Calculated properties

Task: estimate the HSE06 result for TaIr₂B₄ in Immm.
Answer: cell volume V 134.5 Å³, number of atoms in the cell 14 and volume per atom 9.609 Å³

Q: What does PBEsol give for BaTaAs₂ in P6₃/mmc?
A: The unit-cell volume is 189.3 Å³ and the number of atoms in the cell is 8.

Task: estimate the PBEsol result for In₄AsP₃ in Cm.
Answer: unit-cell volume 416.8 Å³ and number of formula units Z 2

Task: estimate the MACE-MPA-0 (machine-learned potential) result for PtSi₄ in P4/nbm.
Answer: unit cell volume 152.9 Å³, number of formula units Z 2 and volume per atom 15.29 Å³

Task: estimate the rev-vdW-DF2 result for orthorhombic dinickel silicide.
Answer: unit cell volume (Z = 4) 130.9 Å³ and volume per atom 10.91 Å³

Task: estimate the r2SCAN+SOC result for AuSn in I4/mmm.
Answer: unit cell volume 91.37 Å³, number of atoms in the cell 4 and volume per atom 22.84 Å³

Q: What does PBEsol give for Zr2NbBi in P4/mmm?
A: The conventional cell volume is 84.93 Å³ and the number of formula units Z is 1.

Task: estimate the r²SCAN result for SrThOs₄Si₄ in P4/mmm.
Answer: volume of the conventional unit cell 180.7 Å³, number of formula units Z 1 and volume per atom 18.07 Å³

Q: What does PBEsol give for Ta₄CN₃ in R-3m?
A: The unit cell volume (hexagonal axes, 24 atoms) is 255.8 Å³.

Q: What does r²SCAN give for CoSiP₃ in P2₁?
A: The cell volume V (Z = 2) is 146.9 Å³.

Q: What does PBE give for SrAu₅ in P6/mmm?
A: The volume of the unit cell (Z = 1) is 131.4 Å³.

Task: estimate the MACE-MPA-0 (machine-learned potential) result for Mo₃Rh₂Cu₃ in R32.
Answer: volume of the unit cell (hexagonal axes) 342.5 Å³, number of formula units Z 3 and volume per atom 14.27 Å³

Task: estimate the PBEsol result for Ta₂V₂C₃ in C2/m.
Answer: unit-cell volume 155.4 Å³, number of formula units Z 2 and volume per atom 11.10 Å³

Q: What does r²SCAN give for K₂CoS₃ in C2/m?
A: The unit cell volume (Z = 4) is 641.8 Å³.

Q: What does PBEsol give for MnZn₄Cd₂ in I4/mmm (remark: not the ground state)?
A: The unit-cell volume (14 atoms) is 224.6 Å³.

Q: What does PBEsol give for AgScGeO4 in I-4?
A: The volume of the conventional unit cell is 225.4 Å³, the number of formula units Z is 2 and the volume per atom is 16.10 Å³.

Q: What does r²SCAN give for Mg7Cd in P-6m2?
A: The unit cell volume is 175.9 Å³ and the number of formula units Z is 1.

Task: estimate the r2SCAN+rVV10 result for K₃NaMgCl₆ in R-3c.
Answer: unit cell volume (hexagonal axes) 1686 Å³ and number of formula units Z 6

Q: What does r²SCAN give for HfCrSi in Pnma?
A: The unit cell volume (12 atoms) is 190.0 Å³.

Q: What does r²SCAN give for α-diplatinum silicide?
A: The unit cell volume is 92.65 Å³ and the number of formula units Z is 2.

Task: estimate the r²SCAN result for mullite-type SmMn₂O₅.
Answer: unit cell volume 359.7 Å³ and number of formula units Z 4

Q: What does r2SCAN+rVV10 give for PaICl₆ in P-1?
A: The unit-cell volume is 255.5 Å³ and the number of atoms in the cell is 8.

Q: What does PET-OMAD-S (machine-learned potential) give for Zn₄SSe₂Te in I-4?
A: The conventional cell volume (16 atoms) is 365.4 Å³ and the volume per atom is 22.84 Å³.

Task: estimate the HSE06 result for K₂Si₂O₅ (potassium disilicate) in Cc.
Answer: unit cell volume 1688 Å³, number of formula units Z 12 and volume per atom 15.63 Å³